GGA-PBEsol gives tetragonal BaZn₂Si₂ [I4/mmm, tetragonal] an elastic modulus C33 of 124.8 GPa, an elastic modulus C44 of 66.82 GPa, a Voigt-Reuss-Hill Poisson ratio ν_VRH of 0.205, a polycrystalline P-wave velocity of 5.077 km s⁻¹, a speed of sound (shear waves, polycrystal) of 3.094 km s⁻¹ and a Debye temperature (elastic) of 376.4 K.
GGA-PBEsol gives trigonal Hf₂NbC₂N [P3m1, trigonal] an elastic modulus C33 of 493.5 GPa, an elastic modulus C44 of 214.4 GPa, a direction-averaged Drude plasma frequency of 4.822 eV, an intraband plasma frequency ωp (E ∥ ab) of 5.141 eV, a c-axis Drude plasma frequency of 4.111 eV and a bulk resistivity × MFP, directional mean of 13.85 10⁻¹⁶ Ω m².